compound, space group, case, method, DOS within ~0.4 eV of E_F [states/eV per atom]
Sc2BiSb, "P3m1, trigonal", "(2,2) superlattice", LAK, 0.218